DFT results

r2SCAN run on Y2TiNi4Ge3 [P-4m2] finished: mean Bader charge (Y) = 1.71 e, mean Bader charge (Ti) = 1.21 e, mean Bader charge (Ni) = -0.68 e, mean Bader charge (Ge) = -0.63 e
HSE06 run on LaAg4Si2 [I4/mmm] finished: density of states within about 0.2 eV of the Fermi level = 0.288 states/eV per atom
r2SCAN run on ordered Hf0.5Zr0.5O2 [P21] (remark: signs depend on the cell's orientation) finished: Pockels coefficient (r32) = -7.79 pm/V, Pockels coefficient (r22) = 7.32 pm/V, Pockels coefficient (r12) = -2.56 pm/V, Pockels coefficient (r43) = -2.03 pm/V, Pockels coefficient (r61) = -1.27 pm/V, Pockels coefficient (r63) = -0.32 pm/V
r2SCAN run on Cu8Au2Si [C2/m] finished: volume = 12.7 Å³/atom
r2SCAN run on GdFe6Ga6 [Immm] finished: energy of formation = -0.27 eV/atom
r2SCAN run on Ta3B2As [P63/mmc] finished: resistivity times mean free path along worst axis = 48.0 ×10⁻¹⁶ Ω m²
r²SCAN+rVV10 run on Cs2KBiCl6 [P21/c] finished: quadrupole coupling size (K) = 0.472 MHz, highest NQR line (K) = 0.246 MHz, field gradient Vzz (Bi) = -1.18 ×10²¹ V/m², field gradient's asymmetry (Bi) = 0.94, quadrupole coupling size (Bi) = 12.0 MHz, highest NQR line (Bi) = 1.86 MHz
r²SCAN+U run on rutile-type VF2 finished: mean Bader charge (V) = 1.63 e, mean Bader charge (F) = -0.82 e
HSE06 run on LiAsF6 [R-3], O(F) center finished: transition level above valence band (+1/0) = 1.95 eV, transition level below conduction band (+1/0) = 6.43 eV, transition level above valence band (0/-1) = 4.95 eV, transition level below conduction band (0/-1) = 3.42 eV
r²SCAN+rVV10 run on FrCuPuTe3 [Cmcm] finished: electron mass (along c) = 6.3 m_e
r2SCAN run on Heusler TiCu2Al, under uniaxial strain of +3% in the [110] direction finished: lowest optical phonon at the zone centre (negative if imaginary) = 130.3 cm⁻¹
r2SCAN run on PdCuAg2 [F-43m] finished: plasma frequency = 7.01 eV, rms Fermi velocity = 10.6 ×10⁵ m/s, resistivity times mean free path = 10.8 ×10⁻¹⁶ Ω m²